Calculated properties

When tetragonal intermetallic LaPdAuSn₂ (I-4m2) is calculated with r²SCAN, the mean La Bader volume is 24.5 Å^3, the mean Pd Bader volume is 22.3 Å^3, the mean Au Bader volume is 25.1 Å^3 and the mean Sn Bader volume is 23.6 Å^3.

When Ni15In4Si (P4/mmm) is calculated with r²SCAN, the mean Ni Bader volume is 11.8 Å^3, the mean In Bader volume is 14.0 Å^3 and the mean Si Bader volume is 10.9 Å^3.

When triclinic strontium platinum zirconium oxide (Sr₄PtZr₃O₁₂) (P-1) is calculated with r²SCAN, the mean Sr Bader volume is 16.2 Å^3, the mean Pt Bader volume is 12.3 Å^3, the mean Zr Bader volume is 9.8 Å^3 and the mean O Bader volume is 13.6 Å^3.

When tetragonal intermetallic ScIn₂Al (P4/mmm) is calculated with r²SCAN, the mean Sc Bader volume is 12.6 Å^3, the mean In Bader volume is 25.0 Å^3 and the mean Al Bader volume is 20.1 Å^3.

We ran r²SCAN on trigonal intermetallic Mg₂Pd₃Al (P-3m1) and found that its mean Mg Bader volume is 5.3 Å^3, its mean Pd Bader volume is 23.9 Å^3 and its mean Al Bader volume is 8.4 Å^3.

We ran r²SCAN on tetragonal intermetallic LaCr₄Al₈ (I4/mmm) and found that its mean La Bader volume is 21.8 Å^3, its mean Cr Bader volume is 16.5 Å^3 and its mean Al Bader volume is 16.4 Å^3.

When tetragonal intermetallic TiFe₅Al₄ (P4/mmm) is calculated with r²SCAN, the mean Ti Bader volume is 9.0 Å^3, the mean Fe Bader volume is 17.3 Å^3 and the mean Al Bader volume is 7.1 Å^3.

We ran r²SCAN on CoNi15 (P4/mmm) and found that its mean Co Bader volume is 10.3 Å^3 and its mean Ni Bader volume is 10.6 Å^3.